With r2SCANh, we obtain for Li2ScTlS2Se2 (P1) a ΔE_mix vs. Cc LiTlSSe and Cc LiScSSe of 7.494 meV per atom.